At the PET-OMat-S (machine-learned potential) level, Cd (space group Fm-3m) shows a volume of the unit cell of 90.66 Å³ and a number of atoms in the cell of 4.

According to r2SCAN+U+rVV10, hexagonal CsNiF3 (space group P63/mmc, hexagonal) has a cell volume V of 169.7 Å³, a number of atoms in the cell of 10 and a volume per atom of 16.97 Å³.

At the DFT-PBEsol level, Au2In2C3 (space group R3m, rhombohedral) shows a cell volume V (hexagonal axes, Z = 3) of 344.5 Å³.

According to DFT-HSE06, Sr3Au2Sn2Pb2 (space group Cm, monoclinic) has a unit cell volume (18 atoms) of 537.0 Å³.

According to DFT-r2SCAN, CsNaTiO3 (space group Cmcm) has a volume of the conventional unit cell of 378.9 Å³, a number of formula units Z of 4 and a volume per atom of 15.79 Å³.

At the rigid-ion Morse (force field) level, GeO2 (space group I41/amd, tetragonal) shows a conventional cell volume (12 atoms) of 122.3 Å³.

At the DFT-r2SCAN level, Lu3O4At (space group P4/mmm, tetragonal) shows a volume of the conventional unit cell (Z = 1) of 140.3 Å³ and a volume per atom of 17.53 Å³.

At the rev-vdW-DF2 level, Ag2CuAuGa8 (space group I4/mmm, tetragonal) shows a volume of the unit cell of 460.1 Å³ and a number of formula units Z of 2.

At the DFT-r2SCAN level, orthorhombic Y2W3O12 (space group Pbcn, orthorhombic) shows a volume of the unit cell (68 atoms) of 1434 Å³ and a volume per atom of 21.09 Å³.

According to DFT-PBEsol, KAsSe2 (space group Cc, monoclinic) has a volume of the unit cell of 981.1 Å³ and a number of atoms in the cell of 32.

According to PET-OMat-S+D3(BJ) (machine-learned potential), K2Sb2TeSe3 (space group P1, triclinic) has a volume of the conventional unit cell of 267.2 Å³ and a number of formula units Z of 1.

At the PET-OMat-S+D3(BJ) (machine-learned potential) level, CdS (space group P63mc, hexagonal) shows a cell volume V (8 atoms) of 201.6 Å³.

At the PBE0 level, LiHg2BSe4 (space group I-4, tetragonal) shows a unit cell volume (16 atoms) of 366.7 Å³ and a volume per atom of 22.92 Å³.

According to DFT-r2SCAN, NiAs-type IrSn (space group P63/mmc, hexagonal) has a unit cell volume (Z = 2) of 77.64 Å³.

According to DFT-r2SCAN, BiGa2S4 (space group P4/nnc, tetragonal) has a unit-cell volume (28 atoms) of 700.3 Å³.

At the DFT-PBEsol level, B2PSb (space group R3m, rhombohedral) shows a unit cell volume (hexagonal axes) of 176.0 Å³, a number of atoms in the cell of 12 and a volume per atom of 14.67 Å³.

At the DFT-r2SCAN level, LiNO3 (space group R-3c) shows a cell volume (hexagonal axes, 30 atoms) of 280.0 Å³ and a volume per atom of 9.332 Å³.

According to PET-OMat-S (machine-learned potential), V3CN2 (space group P-3m1, trigonal) has a volume of the unit cell of 53.25 Å³, a number of atoms in the cell of 6 and a volume per atom of 8.876 Å³.

At the r2SCAN+D4 level, LaAcMo2N6 (space group Pm) shows a conventional cell volume (Z = 1) of 133.1 Å³ and a volume per atom of 13.31 Å³.

According to PET-OMat-S (machine-learned potential), PbSb2O6-type SrSb2O6 (space group P-31m) has a unit-cell volume of 135.6 Å³ and a number of formula units Z of 1.

According to PET-OMat-S (machine-learned potential), KIrS2 (space group P-3m1, trigonal) has a cell volume V of 83.09 Å³, a number of formula units Z of 1 and a volume per atom of 20.77 Å³.

At the DFT-r2SCAN level, ZrCuAg2 (space group Pmm2) shows a cell volume V of 68.84 Å³, a number of formula units Z of 1 and a volume per atom of 17.21 Å³.

At the r2SCAN+rVV10+SOC level, PbGaAlS4 (space group P4/nbm, tetragonal) shows a conventional cell volume (14 atoms) of 322.6 Å³.

At the PET-OMat-S (machine-learned potential) level, ZrNbZn2 (space group Amm2, orthorhombic) shows a volume of the unit cell of 141.8 Å³ and a number of atoms in the cell of 8.